Q: What does PET-OMAD-S (machine-learned potential) give for ordered YSe₀.₈S₀.₂ (I4/mmm)?
A: The cell volume V (20 atoms) is 449.3 Å³ and the volume per atom is 22.47 Å³.

Task: estimate the r²SCAN+U result for CeU₂O₇ (C2/m).
Answer: volume of the conventional unit cell (Z = 2) 268.0 Å³

Task: estimate the GGA-PBEsol result for Sr₂BiSbO₂Te₃ (Cm).
Answer: conventional cell volume 485.3 Å³, number of formula units Z 2 and volume per atom 26.96 Å³

Task: estimate the r²SCAN+D3(BJ) result for BiSbSeTe2 (Cm).
Answer: cell volume V 642.0 Å³ and number of formula units Z 4

Task: estimate the r²SCAN+rVV10 result for Ag₃TeS₄ (I-42m).
Answer: volume of the conventional unit cell (16 atoms) 387.4 Å³ and volume per atom 24.21 Å³

Task: estimate the r²SCAN result for CoNiAl₂ (P4/mmm).
Answer: unit cell volume 46.64 Å³, number of formula units Z 1 and volume per atom 11.66 Å³

Task: estimate the r²SCAN+rVV10 result for MgAlAsTe (P3m1).
Answer: conventional cell volume 98.24 Å³, number of formula units Z 1 and volume per atom 24.56 Å³

Task: estimate the r²SCAN+U result for FeMoO₃ (P6₃/mmc).
Answer: volume of the unit cell 115.1 Å³ and number of formula units Z 2

Task: estimate the r²SCAN result for NiSnTe₂ (R-3m).
Answer: volume of the unit cell (hexagonal axes) 288.1 Å³, number of atoms in the cell 12 and volume per atom 24.01 Å³

Task: estimate the r²SCAN+D3(BJ) result for C12H24N2S2 (P-1).
Answer: conventional cell volume (Z = 1) 351.1 Å³

Q: What does GGA-PBE give for MnCoPt₂ (Pmmm)?
A: The conventional cell volume is 55.86 Å³, the number of atoms in the cell is 4 and the volume per atom is 13.96 Å³.

Q: What does r²SCAN give for TiRu₃CN₃ (P3m1)?
A: The volume of the unit cell (Z = 1) is 82.01 Å³.

Q: What does r²SCAN+rVV10 give for YAl₃Si₂O₁₀ (Pnn2)?
A: The unit cell volume is 382.2 Å³ and the number of atoms in the cell is 32.

Q: What does r²SCAN+U give for Li2Ni3TeO8 (C2/m)?
A: The cell volume (Z = 2) is 289.0 Å³.

Q: What does PET-OMAD-S (machine-learned potential) give for orthorhombic tridymite (SiO₂) (C222₁)?
A: The unit-cell volume (Z = 8) is 368.0 Å³.

Q: What does GGA-PBEsol give for Al6P4SbAs (Cm)?
A: The unit-cell volume is 531.2 Å³ and the number of formula units Z is 2.

Q: What does GGA-PBE give for In₃Na₅O₄ (I4/mmm)?
A: The unit cell volume (Z = 2) is 425.1 Å³ and the volume per atom is 17.71 Å³.

Task: estimate the r²SCAN result for TmBiO₃ (R-3).
Answer: unit cell volume (hexagonal axes, 30 atoms) 509.1 Å³

Task: estimate the r²SCAN+rVV10 result for Sr₂CaI₆ (P4₂/mnm).
Answer: unit-cell volume (18 atoms) 824.6 Å³

Q: What does LDA give for AuCu2Sn (I-4m2)?
A: The conventional cell volume is 120.0 Å³ and the number of formula units Z is 2.

Task: estimate the r²SCAN result for NaAu₂Zn₃ (P6/mmm).
Answer: unit-cell volume (Z = 1) 108.5 Å³

Q: What does r²SCAN give for Rh4Cu2B3 (Amm2)?
A: The cell volume V is 197.3 Å³ and the number of formula units Z is 2.

Q: What does GGA-PBEsol give for TiVO₄ (I4₁md)?
A: The volume of the conventional unit cell (24 atoms) is 240.4 Å³.

Task: estimate the HISS result for SbSO (I4/mmm).
Answer: unit cell volume (12 atoms) 205.1 Å³

Task: estimate the MS-B86bl result for CrFe₂Si₃ (Cmmm).
Answer: unit cell volume (Z = 2) 163.5 Å³ and volume per atom 13.63 Å³

Q: What does SevenNet-l3i5 (machine-learned potential) give for InGaAlSb₃ (P3m1)?
A: The cell volume is 193.6 Å³ and the number of atoms in the cell is 6.

Q: What does r²SCAN give for Co₃Pt (Pmmn)?
A: The unit cell volume (Z = 2) is 95.92 Å³.

Q: What does Stillinger-Weber (force field) give for Zn₂Cd₃SeTe₄ (P1)?
A: The unit cell volume is 303.5 Å³ and the number of formula units Z is 1.

Q: What does LDA give for La2Rh (R-3m) (remark: doubtful: it relaxed to a cell whose proportions differ from the given one's by over 8%)?
A: The cell volume V (hexagonal axes, Z = 3) is 253.2 Å³.

Task: estimate the HSE result for TaNb3Mo4 (P2/m).
Answer: unit cell volume (8 atoms) 131.8 Å³

Q: What does r²SCAN+rVV10 give for Zn2GaSbN4 (P-3m1)?
A: The volume of the conventional unit cell (Z = 1) is 89.52 Å³ and the volume per atom is 11.19 Å³.

Q: What does r²SCAN give for TiCo (Pnma)?
A: The unit cell volume (Z = 4) is 103.9 Å³.